Computed values

Crystal, Space group, Case, Method, Result, observed
intermetallic HfCu2In, "Fm-3m, No. 225", -, PET-OMAD-S (machine-learned potential), bulk modulus 126 GPa, -
Lu2Rh3Ge, R-3m, -, DFT-r2SCAN, density 11.88 g/cm³; energy above competing phases -2 meV/atom; cohesive energy 5.76 eV/atom; states at Fermi level 0.56 per eV per atom, -
strontium magnesium arsenide (SrMg2As2), "I4/mmm, No. 139", -, DFT-PBEsol, magnetic moment 0.00 μB per atom, -
ZrTaC2, P4/mmm, -, DFT-PBEsol, lattice constant a 3.216 Å; lattice constant c 4.534 Å; density 10.49 g/cm³; mean distance to the nearest neighbour 2.267 Å, -
SiGe, R-3m, -, DFT-PBEsol, shear modulus (Hill average) 56.38 GPa; Young's modulus (Hill average) 137.4 GPa; elastic constant C11 164.6 GPa; elastic constant C12 44.73 GPa; elastic constant C13 35.23 GPa, -
gallium zirconium sulfide (Ga2ZrS4), "P3m1, No. 156", -, DFT-HSE06, computed least direct gap 1.91 eV, -
vanadium manganese boride (VMnB2), "P2_1/m, No. 11", -, DFT-r2SCAN, volume 8.8 Å³ per atom, -
CaAs2O6, P-31m, -, r2SCAN+rVV10, magnetic moment 0.00 μB per atom, -
radium indium lead hydride (RaInPbH), "Pmn2_1, No. 31", -, r2SCAN+rVV10, computed band gap 0.18 eV, -
Cu2(SO4)3, R-3, -, DFT-r2SCAN, largest atomic moment 1.04 μB; magnetisation 0.23 T; lead of parallel spins over the best other order 8.2 meV per magnetic atom, -
lutetium tetraboride (LuB4), "P4/mbm, No. 127", -, DFT-r2SCAN, volume 9.8 Å³ per atom, -
Cs2HgFe(CN)6, "Fm-3m, No. 225", without spin polarization, r2SCAN+rVV10, shear modulus 4 GPa; Young's modulus 11.7 GPa, -
BaPb3Se4, Pm-3m, -, PET-OMAD-S (machine-learned potential), formation energy -0.89 eV per atom, -
NaS, Pmm2, -, DFT-r2SCAN, formation energy -0.88 eV per atom, "Na2S2 (β, P-62m): formation enthalpy -397.06 kJ/mol (single crystal, 298.15 K)"
thallium chromium selenide (TlCrSe2), "R-3m, No. 166", -, r2SCAN+rVV10, density 7.44 g/cm³; energy above competing phases 7 meV/atom; cohesive energy 3.59 eV/atom; states at Fermi level 0.11 per eV per atom, -
tetragonal VIr, -, -0.75% isotropic strain within the (001) plane, PET-OMat-S (machine-learned potential), lowest optical phonon at the zone centre (negative if imaginary) 166.3 cm⁻¹, -
lithium ytterbium oxide (Li2Yb8O9), "P-31m, No. 162", -, DFT-r2SCAN, density 10.44 g/cm³; energy above competing phases 86 meV/atom; cohesive energy 5.26 eV/atom, -
intermetallic HfPd2Al, "Fm-3m, No. 225", at the lattice parameters of HfCu2Al, DFT-PBEsol, mean distance to the nearest neighbour 2.656 Å; mean distance from the Pd site to its 8 nearest neighbours 2.656 Å, -
AgHg2SbF6, "P-31m, No. 162", -, r2SCAN+rVV10, least plasma energy over polarisations 0.10 eV; share of sunlight that a flat surface absorbs 50 %; plasmonic quality −ε1/ε2 at 633 nm 1.20; reflectance at 633 nm 50 %, -
bismuth aluminum oxide (BiAlO3), "R-3, No. 148", -, r2SCAN+rVV10, density 6.70 g/cm³; energy above competing phases 63 meV/atom; cohesive energy 5.28 eV/atom, "BiAlO3 (perovskite, R3c): density 8.201 g/cm³ (from unit-cell volume)"
KF, Fm-3m, +1.5% biaxial strain in the (001) plane, PBE0@PBE, computed band gap 9.05 eV, unstrained KF (Fm-3m): band gap 10.8 eV
tantalum hafnium carbide (TaHf2C3), "P-3m1, No. 164", at the lattice parameters of TaNb2C3, DFT-PBEsol, phonon-limited resistivity at 300 K 13.3 μΩ cm, -
CaGeH, "R-3m, No. 166", -, DFT-r2SCAN, magnetic moment 0.00 μB per atom, -
intermetallic NbW2, "P-3m1, No. 164", -, DFT-PBE, density of states within about 0.2 eV of the Fermi level 0.442 states/eV per atom; mean Fermi velocity 8.060 10⁵ m/s, -